MnGe3Cl8 [P1] by r2SCAN+U+rVV10 => VB1–VB2 splitting in the spin channel of the VBM 0.31 eV
Sc3InS6 [R3], interstitial H by r2SCAN with HSE06 band edges => (1+/1-) CTL above the VBM 2.18 eV, (1+/1-) CTL below the CBM 0.22 eV
zirconium tritelluride deposited on germanium (001) by r2SCAN with HSE06 band edges (remark: this method failed its lab check) => ΦBn 0.64 eV, ΦBp 0.01 eV
Ta2AlC deposited on indium phosphide (001) by r2SCAN meta-GGA => interfacial energy γ 0.25 J/m2